Simulation summary

formula  space group  case  method  calculated VBM–CBM gap [eV]  experimental value
cubic potassium iodide (KI)  Fm-3m  on the lattice of RbI  PBE0@PBE  5.42  unstrained KI (rocksalt, Fm-3m): band gap = 6.3 eV (80 K, direct, Γ15(3/2)-Γ1 interband threshold, optical absorption)